Task: estimate the r2SCAN result for Al₂CaO₄ (P2₁, monoclinic).
Answer: largest linear electro-optic coefficient 1.31 pm/V, (n³r)_max 6.03 pm/V and max. EO figure of merit n³r/ε_r (ε_r parallel to the field) 0.60 pm/V

Q: What does r2SCAN give for SrLiB₃S₆ (Cc, monoclinic)?
A: The largest linear electro-optic coefficient is 1.51 pm/V, the (n³r)_max is 12.9 pm/V and the max. EO figure of merit n³r/ε_r (ε_r parallel to the field) is 1.78 pm/V.

Task: estimate the r2SCAN result for KSrCO₃F (P6̄m2, hexagonal).
Answer: largest linear electro-optic coefficient 4.89 pm/V, (n³r)_max 17.7 pm/V and max. EO figure of merit n³r/ε_r (ε_r parallel to the field) 1.33 pm/V

Task: estimate the r2SCAN result for Bi₂Ba₅O₁₀ (Cc, monoclinic).
Answer: largest linear electro-optic coefficient 4.62 pm/V, (n³r)_max 39.6 pm/V and max. EO figure of merit n³r/ε_r (ε_r parallel to the field) 2.25 pm/V

Q: What does r2SCAN and r2SCAN+rVV10 give for C₄H₁₂BKO₁₂Sr (P1, triclinic)?
A: The largest linear electro-optic coefficient is 1.25 pm/V, the (n³r)_max is 4.87 pm/V and the max. EO figure of merit n³r/ε_r (ε_r parallel to the field) is 0.91 pm/V.

Q: What does r2SCAN+rVV10 give for stibnite Sb₂S₃?
A: The largest linear electro-optic coefficient is 0.00 pm/V, the (n³r)_max is 0.00 pm/V and the max. EO figure of merit n³r/ε_r (ε_r parallel to the field) is 0.00 pm/V.

Q: What does r2SCAN give for HfNb(PO4)3 (R3c)?
A: The largest linear electro-optic coefficient is 2.93 pm/V, the (n³r)_max is 15.3 pm/V and the max. EO figure of merit n³r/ε_r (ε_r parallel to the field) is 1.53 pm/V.